First-principles data

Calculations on calcite-type GaBO3 with PET-OMat-S (machine-learned potential) yield a cell volume (hexagonal axes) of 267.9 Å³, a number of atoms in the cell of 30 and a volume per atom of 8.931 Å³.

Calculations on PdBr2 (No. 14) with rev-vdW-DF2 yield a cell volume of 314.3 Å³ and a number of formula units Z of 4.

With DFT (r2SCAN), we obtain for ZrGeSi (Cmcm) a cell volume (12 atoms) of 210.1 Å³.

Calculations on RaBaSrSe3 (No. 12) with hybrid DFT (HSE06) yield a cell volume of 856.1 Å³ and a number of formula units Z of 4.

With r2SCAN+rVV10, we obtain for Zr2VC3 (No. 139) a cell volume (12 atoms) of 140.8 Å³ and a volume per atom of 11.74 Å³.

With MACE-MPA-0 (machine-learned potential), we obtain for PtIr2 (No. 164) a cell volume of 44.25 Å³ and a number of formula units Z of 1.

With DFT (r2SCAN), we obtain for Sr2V2O5 (No. 123) a cell volume of 113.4 Å³ and a number of formula units Z of 1.

With DFT (r2SCAN), we obtain for Lu7HfCu8Si8 (P-3m1) a cell volume of 409.2 Å³ and a number of atoms in the cell of 24.

Calculations on Si7C (P-43m) with MACE-MPA-0 (machine-learned potential) yield a cell volume (8 atoms) of 138.6 Å³.

Calculations on wurtzite ZnSe (P63mc) with DFT-PBEsol yield a cell volume of 89.31 Å³, a number of atoms in the cell of 4 and a volume per atom of 22.33 Å³.

Calculations on Na3ScO3 (R-3c) with DFT (r2SCAN) yield a cell volume (hexagonal axes) of 511.1 Å³ and a number of atoms in the cell of 42.

With DFT (r2SCAN), we obtain for La5Al2Ge2 (No. 64) a cell volume (Z = 4) of 1092 Å³.

With DFT-PBEsol, we obtain for HgCdSSe (No. 160) a cell volume (hexagonal axes) of 644.6 Å³, a number of atoms in the cell of 24 and a volume per atom of 26.86 Å³.

With PET-OMat-S (machine-learned potential), we obtain for UNiSb2 (No. 129) (remark: not the ground state) a cell volume (Z = 2) of 172.8 Å³.

With DFT (LDA), we obtain for CSe2 (No. 136) a cell volume (Z = 2) of 158.2 Å³.

Calculations on La2PdSiO6 (No. 10) with DFT (r2SCAN) yield a cell volume (Z = 8) of 1088 Å³.